Calculated properties

We ran r2SCAN on Co4CuAl5 (P4/mmm) and found that its heat of formation is -0.5 eV/atom.
When Tl6SeBr2Cl2 (C2/m) is calculated with r2SCAN+rVV10, the heat of formation is -0.9 eV/atom.
When Eu6FeCoC8 (P-1) is calculated with r2SCAN, the heat of formation is -0.2 eV/atom.
When PtSiO3 (C2/m) is calculated with rVV10, the heat of formation is -1.7 eV/atom.
When melilite-type Ba2ZnGe2O7 is calculated with r2SCAN+rVV10, the heat of formation is -2.4 eV/atom.
When CuAg3Zn2Sn2S8 (P1) is calculated with r2SCAN-L (remark: doubtful: it includes the strain energy of another functional's geometry), the heat of formation is -0.5 eV/atom.
We ran HSE06 on NbTa2W8 (C2/m) and found that its heat of formation is -0.1 eV/atom.
When Ag4MnCl7 (P1) is calculated with r2SCAN+U, the heat of formation is -0.8 eV/atom.
When LaRhAl2 (Cmcm) is calculated with r2SCAN, the heat of formation is -0.8 eV/atom.
We ran SevenNet-0 (machine-learned potential) on UCo2Ni2In (C2221) and found that its heat of formation is -0.2 eV/atom.
We ran r2SCAN on TiIrAu (Cmcm) and found that its heat of formation is -0.6 eV/atom.
When AuCu3Zn4 (P4/mmm) is calculated with LDA (remark: doubtful: it includes the strain energy of another functional's geometry), the heat of formation is -0.1 eV/atom.
We ran r2SCAN on Cd4SSe2Te (C2/m) and found that its heat of formation is -0.6 eV/atom.
We ran r2SCAN on CaY2Ag3In3 (Amm2) and found that its heat of formation is -0.5 eV/atom.
When magnesium pyroarsenate (P21/c) is calculated with r2SCAN, the heat of formation is -2.1 eV/atom.
We ran r2SCAN+rVV10 on KLuTe2 (P63/mmc) and found that its heat of formation is -1.6 eV/atom.
When Mg2CdTeSe2 (P21) is calculated with r2SCAN, the heat of formation is -1.1 eV/atom.
We ran revPBE+D3 on K3SmGa3B12S12I (P6322) and found that its heat of formation is -0.8 eV/atom.
We ran r2SCAN+rVV10 on C34H20CaO8 (P-1) and found that its heat of formation is -0.3 eV/atom.
When VMoSi4 (C2/m) is calculated with PBEsol, the heat of formation is -0.6 eV/atom.
We ran r2SCAN on In4AlGaN6 (Pm) and found that its heat of formation is -0.4 eV/atom.
When MgHf2Ti (P4/mmm) is calculated with PBEsol, the heat of formation is 0.0 eV/atom.
When Sr6SnO8 (Fm-3m) is calculated with HSE06, the heat of formation is -2.6 eV/atom.
When CoTa3S6 (P6322) is calculated with r2SCAN, the heat of formation is -1.2 eV/atom.
We ran AM05 on AlInGaBAs4 (Pm) and found that its heat of formation is -0.1 eV/atom.
When Al6Sb4Te3 (Imm2) is calculated with r2SCAN+rVV10, the heat of formation is -0.3 eV/atom.
We ran MS2 on CaAgGeSi2 (I4mm) and found that its heat of formation is 0.0 eV/atom.
When Y6NiSi2S14 (P3) is calculated with r2SCAN, the heat of formation is -1.8 eV/atom.
We ran r2SCAN on Sc6SiS4 (Cmcm) and found that its heat of formation is -1.7 eV/atom.
We ran r2SCAN on Sr3Al2WO9 (P-3m1) and found that its heat of formation is -3.1 eV/atom.
When PtTa2S3Se3 (P3m1) is calculated with HSE06 (remark: doubtful: it includes the strain energy of another functional's geometry), the heat of formation is -0.8 eV/atom.
When CsK2F3 (P-3m1) is calculated with r2SCAN, the heat of formation is -2.9 eV/atom.